According to r2SCAN, FeBAs (space group #63) (remark: the magnetic order is undecided) has a highest magnetic moment on any atom of 1.63 Bohr magnetons, a Js of 0.00 T, an abs((N_↑ − N_↓)/(N_↑ + N_↓)) at EF of 0.00 % and a ferromagnetic stabilization energy relative to the lowest competing magnetic order of -2 meV per magnetic atom.
According to r2SCAN, CsThIr4Ge4 (space group P4/mmm) (remark: the magnetic order is undecided) has a highest magnetic moment on any atom of 0.12 Bohr magnetons, a Js of 0.04 T and an abs((N_↑ − N_↓)/(N_↑ + N_↓)) at EF of 22 %.
According to r²SCAN+rVV10, MnIn₂₃As₈Se₂₃Br (space group #8) has a highest magnetic moment on any atom of 4.29 Bohr magnetons, a Js of 0.00 T and a ferromagnetic stabilization energy relative to the lowest competing magnetic order of -1 meV per magnetic atom.
At the r²SCAN+U level, Fe₅O₈ (space group #2) shows a highest magnetic moment on any atom of 3.88 Bohr magnetons, a Js of 0.35 T and a ferromagnetic stabilization energy relative to the lowest competing magnetic order of -176 meV per magnetic atom.
According to r²SCAN+U, LaCo2AlO5 (space group P63/mmc) has a highest magnetic moment on any atom of 2.51 Bohr magnetons and a Js of 0.00 T.
According to r2SCAN, GdLuO₃ (space group #161) has a highest magnetic moment on any atom of 6.85 Bohr magnetons, a Js of 0.00 T and a ferromagnetic stabilization energy relative to the lowest competing magnetic order of -1 meV per magnetic atom.
According to r2SCAN, Bi₂Nb₉O₇ (space group #107) (remark: the magnetic order is undecided) has a highest magnetic moment on any atom of 0.19 Bohr magnetons, a Js of 0.02 T, an abs((N_↑ − N_↓)/(N_↑ + N_↓)) at EF of 3 % and a ferromagnetic stabilization energy relative to the lowest competing magnetic order of 1.3 meV per magnetic atom.
At the r2SCAN level, lanthanum gadolinium oxide (space group #156) (remark: the magnetic order is undecided) shows a highest magnetic moment on any atom of 6.85 Bohr magnetons, a Js of 1.07 T and a ferromagnetic stabilization energy relative to the lowest competing magnetic order of -2 meV per magnetic atom.
At the r2SCAN level, U₄Os₇Si₆ (space group #139) (remark: the magnetic order is undecided) shows a highest magnetic moment on any atom of 2.16 Bohr magnetons, a Js of 0.32 T, an abs((N_↑ − N_↓)/(N_↑ + N_↓)) at EF of 11 % and a ferromagnetic stabilization energy relative to the lowest competing magnetic order of 1 meV per magnetic atom.
At the r2SCAN level, Pd₃C₂ (space group #157) (remark: the magnetic order is undecided) shows a highest magnetic moment on any atom of 0.51 Bohr magnetons, a Js of 0.23 T, an abs((N_↑ − N_↓)/(N_↑ + N_↓)) at EF of 80 % and a ferromagnetic stabilization energy relative to the lowest competing magnetic order of 0.0 meV per magnetic atom.
At the r²SCAN+U level, WMo₂O₆ (space group #60) shows a highest magnetic moment on any atom of 1.71 Bohr magnetons, a Js of 0.00 T and a ferromagnetic stabilization energy relative to the lowest competing magnetic order of -51 meV per magnetic atom.
According to r²SCAN+U, Ca₂CrMoO₆ (space group #12) has a highest magnetic moment on any atom of 2.33 Bohr magnetons, a Js of 0.00 T and a ferromagnetic stabilization energy relative to the lowest competing magnetic order of -71 meV per magnetic atom.
According to HSE06, Mn3NbO8 (space group P2) (remark: the magnetic order is undecided) has a highest magnetic moment on any atom of 3.27 Bohr magnetons, a Js of 0.20 T and a ferromagnetic stabilization energy relative to the lowest competing magnetic order of -4 meV per magnetic atom.
According to r²SCAN+U+rVV10, Ba₂Ti₆O₁₃ (space group #12) has a highest magnetic moment on any atom of 0.46 Bohr magnetons, a Js of 0.00 T and a ferromagnetic stabilization energy relative to the lowest competing magnetic order of -64 meV per magnetic atom.
At the r²SCAN+U+rVV10 level, Bi2FeO5 (space group P1) shows a highest magnetic moment on any atom of 3.88 Bohr magnetons, a Js of 0.00 T and a ferromagnetic stabilization energy relative to the lowest competing magnetic order of -174 meV per magnetic atom.